Computed values

r2SCAN meta-GGA predicts that monoclinic Nb4W3Mo4 (C2/m) has a C44 of 117 GPa, a C55 of 121 GPa, a C66 of 102 GPa, a C15 of 22.0 GPa, a C25 of -27.5 GPa and a C35 of 5.0 GPa.
r2SCAN meta-GGA gives rhombohedral MgIn2IrO6 (R3) a C11 of 291 GPa, a C12 of 147 GPa, a C13 of 117 GPa, a C33 of 197 GPa, a C44 of 74.7 GPa and a C14 of 5.0 GPa.
r2SCAN meta-GGA gives BaSrCuO3 (C2/m) a C11 of 180 GPa, a C12 of 72.4 GPa, a C13 of 64.8 GPa, a C22 of 175 GPa, a C23 of 58.2 GPa and a C33 of 150 GPa.
r2SCAN meta-GGA gives orthorhombic ordered Sr0.5Ca1.5Pt (Pmc21) a C11 of 61.3 GPa, a C12 of 42.0 GPa, a C13 of 36.7 GPa, a C22 of 74.6 GPa, a C23 of 32.3 GPa and a C33 of 69.3 GPa.